DFT results

| Crystal | Space group | Method | Volume of the unit cell (Z = 4) [Å³] | Volume per atom [Å³] |
|---|---|---|---|---|
| zinc blende ZrC | No. 216 | r2SCAN | 131.7 | 16.47 |